Computed values

| Crystal | Symmetry | Functional | Result |
|---|---|---|---|
| orthorhombic Ge$_{2}$Si | Imm2, no. 44 | GFN1-xTB (tight binding) | unit cell volume 282.4 Å³; number of atoms in the cell 12 |
| hexagonal Fe$_{2}$BP$_{3}$O$_{12}$ | P6$_{3}$/m, no. 176 | optB88-vdW | unit cell volume (Z = 2) 418.0 Å³; volume per atom 11.61 Å³ |
| monoclinic NaAu$_{4}$Ga$_{2}$ intermetallic | P2$_{1}$/c, no. 14 | r²SCAN+rVV10 | unit cell volume 503.7 Å³; number of atoms in the cell 28; volume per atom 17.99 Å³ |
| tetragonal Ag$_{2}$SeI$_{4}$ | I4/m, no. 87 | DFT-PBEsol | unit cell volume (14 atoms) 465.9 Å³ |
| rhombohedral titanium tantalum carbide (TiTaC) | R3m, no. 160 | DFT (LDA) | unit cell volume (hexagonal axes) 117.1 Å³; number of formula units Z 3; volume per atom 13.01 Å³ |
| monoclinic ordered Sn$_{0.5}$Ge$_{0.5}$S$_{0.5}$Te$_{0.25}$Se$_{0.25}$ | Pm, no. 6 | r²SCAN+rVV10 | unit cell volume 203.8 Å³; number of atoms in the cell 8; volume per atom 25.47 Å³ |
| tetragonal Pt$_{2}$CoAl$_{3}$ intermetallic | P4/mmm, no. 123 | DFT-PBEsol | unit cell volume (6 atoms) 79.62 Å³; volume per atom 13.27 Å³ |
| SbGa3O6 | R3 | SevenNet-l3i5+D3(BJ) (machine-learned potential) | unit cell volume (hexagonal axes) 330.8 Å³; number of formula units Z 3 |
| monoclinic Li$_{3}$MgIr$_{4}$Zn$_{4}$ intermetallic | Cm, no. 8 | r²SCAN+D3(BJ)-ATM+SOC | unit cell volume (Z = 2) 324.2 Å³ |
| orthorhombic zirconium titanium silicide (ZrTiSi$_{2}$) | Pmn2$_{1}$, no. 31 | DFT-PBEsol | unit cell volume 127.4 Å³; number of formula units Z 2 |
| orthorhombic IrGa intermetallic | Pnma, no. 62 | DFT-PBEsol | unit cell volume 117.3 Å³; number of atoms in the cell 8; volume per atom 14.66 Å³ |
| tetragonal VRu intermetallic | P4/mmm, no. 123 | DFT (LDA) | unit cell volume (2 atoms) 25.63 Å³ |